r²SCAN gives amorphous Ta51Ni49 (remark: a learned potential made the glass) a phonon contribution to the entropy at room temperature of 4.28 k_B per atom and a zero-point energy of 29.2 meV atom⁻¹.
r²SCAN predicts that Li2AgAl [F-43m] has an energy above the hull (EAH) of 0.0 meV atom⁻¹, an E_coh of 2.63 eV/atom, a density of states at the Fermi level of 0.31 per eV per atom, a bare linear specific-heat coefficient γb of 2.92 mJ/(mol K²) and a crystallographic density Dx of 4.00 g cm⁻³.
r²SCAN predicts that CaNi₃In₂ [P6/mmm] has an energy above the hull (EAH) of 107 meV atom⁻¹, an E_coh of 3.66 eV/atom, a density of states at the Fermi level of 0.37 per eV per atom, a bare linear specific-heat coefficient γb of 5.22 mJ/(mol K²) and a crystallographic density Dx of 7.02 g cm⁻³.
PBEsol+DMFT gives BaVCoP₂ [I4̄m2] a coefficient of the T-linear term in the electronic heat capacity of 21.635 mJ/(mol K²).